Q: What does PBEsol give for FeNaAs (space group P4/nmm, #129)?
A: The unit cell volume is 102.9 Å³, the number of atoms in the cell is 6 and the volume per atom is 17.15 Å³.

Task: estimate the PET-OMat-S (machine-learned potential) result for Zn6IrCa2 (space group P-3m1, #164).
Answer: cell volume (Z = 1) 166.3 Å³

Q: What does AM05 give for BSi2N (space group Pmm2, #25)?
A: The conventional cell volume is 43.26 Å³, the number of atoms in the cell is 4 and the volume per atom is 10.82 Å³.

Task: estimate the r²SCAN result for SnBeP2 (space group I-42d, #122).
Answer: cell volume V 317.9 Å³ and number of atoms in the cell 16